Computed values

| Crystal | Symmetry | System | Method | Remark | Result |
|---|---|---|---|---|---|
| CGe4Si4Sn | I-4m2, No. 119 | applied [110]–[001] shear of +2.25% | PBEsol | - | average DOS within approximately ±0.2 eV of the Fermi level 0.199 states/eV per atom; E_strained − E_unstrained 1.829 meV per atom; shear stress 1.317 GPa |
| MgRh3B (magnesium rhodium boride) | Pm-3m, No. 221 | - | r2SCAN | - | unscreened plasma frequency 4.42 eV; root-mean-square Fermi velocity 4.03 ×10⁵ m/s; product of electrical resistivity ρ and carrier mean free path λ 10.6 ×10⁻¹⁶ Ω m² |
| Fm-3m SrF2 (110) on Fm-3m Al (110) | - | - | r2SCAN+rVV10 | this method missed its lab check | static dielectric constant ε_⊥ of the film perpendicular to its plane 6.42 |
| amorphous SiO2/largely crystalline HfO2 with a layer of Tb oxide at 10.9×10¹⁴ cations/cm² | - | - | r2SCAN with HSE06's opening | a learned potential made the glass; this method failed its lab check; 4f levels left out | theoretical energy gap of the slab 4.880 eV |
| Ag2CuGaSe4 (silver copper gallium selenide) | I-4, No. 82 | - | r2SCAN | - | minimum Cu–Se interatomic distance 2.37 Å; minimum Ga–Se interatomic distance 2.42 Å; minimum Ag–Se interatomic distance 2.60 Å |
| monoclinic O2Zr | P2_1/c, No. 14 | scandium-tantalum pair (ScZr–TaZr) | HSE06 | - | E_bind (energy cost of separating the pair) for Fermi energy at mid-gap 0.24 eV; E_bind (energy cost of separating the pair) for Fermi energy at the conduction band edge 0.04 eV; E_bind (energy cost of separating the pair) for neutral pair from neutral constituents 4.23 eV |
| Fe2O24P6Ti3W | P1, No. 1 | - | r2SCAN+U | - | magnetization 0.10 T |
| amorphous silicon barium strontium oxynitride (Ba/(Si+Ba+Sr) = 0.33, Sr/(Si+Ba+Sr) = 0.05, N/(N+O) = 0.35) | - | - | r2SCAN+rVV10 | a learned potential made the glass | volumetric mass density 3.995 g/cm³; modulus of elasticity in tension 81.749 GPa; mean number of nearest neighbours around a cation 5.369; average bond distance 2.299 Å; formation energy per atom -2.436 eV/atom |
| LaRh2SnP (lanthanum rhodium tin phosphide) | P4/nmm, No. 129 | - | r2SCAN | - | Im ε_inter at ħω = 0.5 eV 32; Im ε_inter at ħω = 0.75 eV 41; Im ε_inter at ħω = 1 eV 30; Im ε_inter at ħω = 1.25 eV 23; Im ε_inter at ħω = 1.5 eV 18; Im ε_inter at ħω = 2 eV 13 |
| amorphous Hf0.61Ti0.39O2 | - | - | r2SCAN+rVV10 | a learned potential made the glass; this method failed its lab check; its conductivities tend to be low | Allen-Feldman thermal conductivity at 100 K 0.397 W/mK; Allen-Feldman thermal conductivity at 150 K 0.575 W/mK; Allen-Feldman thermal conductivity at 200 K 0.713 W/mK; Allen-Feldman thermal conductivity at 250 K 0.815 W/mK; Allen-Feldman thermal conductivity at 400 K 0.984 W/mK; Allen-Feldman thermal conductivity at 500 K 1.04 W/mK |
| P4/nmm ZrSiSe (001) on Pnma Cs2S (100) | - | - | r2SCAN+rVV10 | - | shortest nearest-neighbour distance across the interface 3.82 Å; dipole potential step across the interface 3.00 eV |
| LaAcNb2O8 (lanthanum actinium niobium oxide) | I-4, No. 82 | - | r2SCAN | - | effective mass of holes in the a–b plane 2.6 m0; hole effective mass along the c axis 6.6 m0 |
| BaGe4O9 | P321, No. 150 | - | r2SCAN | - | electron polaron coupling constant α 2.34; polaronic binding energy of a conduction electron 122 meV; effective mass of the electron polaron 0.61 m0; mean energy of the longitudinal polar phonons 51 meV |
| intermetallic IrCo3Al4 | P4/mmm, No. 123 | neutral antisite aluminum on the cobalt sublattice (AlCo) (site 3 of 3), calculated in a cell of 32 atoms | PBEsol | doubtful: the average over energy may be far from the value at the Fermi level itself, and can even change the other way | average DOS within approximately ±0.4 eV of the Fermi level 0.441 states/eV per atom |
| In2O3 (indium oxide) | Pnma, No. 62 | hole carriers | HSE06 + SOC | - | maximum PF/τ at 300 K 14 ×10¹⁰ W/(m K² s) |
| CsLi2Cl3 (cesium lithium chloride) | Immm, No. 71 | - | PBEsol+D3(BJ) | - | V/N 22 Å³/atom |
| ordered NbW0.5Mo0.5 | P4mm, No. 99 | - | HSEsol | - | V/N 16 Å³/atom |
| LaSnS (lanthanum tin sulfide) | P4/nmm, No. 129 | - | r2SCAN+rVV10 | - | absorption cross section per particle volume (C_abs/V) for a small sphere immersed in water, 400 to 700 nm 23 μm²/μm³; absorption cross section per particle volume (C_abs/V) for a small sphere immersed in water, 700 to 1350 nm 5.8 μm²/μm³ |
| thortveitite (O7Sc2Si2) | C2/m, No. 12 | temperature: 300, mass of: Sc, mass: 114.8 | Boltzmann equation in r2SCAN, with Sc's mass set to 114.8 | - | off-diagonal share of the phonon thermal conductivity at 300 K from r2SCAN Boltzmann transport with one atomic species assigned a different mass 3.33 %; r2SCAN BTE 4ph share of heat-carrying phonon scattering at T = 300 K with mass substitution on one element 13.5 %; phonon MFP at 50% κ_L accumulation at 300 K from the r2SCAN BTE with the atomic mass of one element modified 52.4 nm; κ_ph,a (300 K, r2SCAN BTE, modified mass for one atomic species) 9.18 W/mK; b-axis lattice thermal conductivity at 300 K (BTE, r2SCAN) with the atomic mass of one element changed 7.50 W/mK; c-axis lattice thermal conductivity at 300 K from the Boltzmann transport equation in r2SCAN with the atomic mass of one element altered 9.15 W/mK |
| AgI4MnO12 | P-1, No. 2 | - | r2SCAN + SOC | - | Mn orbital moment for magnetization along [0.55 1 −0.90] -0.024 Bohr magnetons |
| intermetallic HfTi8 | I4/mmm, No. 139 | - | r2SCAN | - | mean net atomic charge of Hf from Bader analysis -0.88 e; mean net atomic charge of Ti from Bader analysis 0.12 e |
| Ag4USe5 | I4/m | - | r2SCAN | - | formation energy per atom -0.6 eV/atom |
| Cr2FeB2 (chromium iron boride) | Immm, No. 71 | - | r2SCAN | - | ρλ along the worst axis 22.3 ×10⁻¹⁶ Ω m² |
| KCdRuCl6 (potassium cadmium ruthenium chloride) | P312, No. 149 | - | r2SCAN+rVV10 | - | CBM effective mass 8.90 m0 |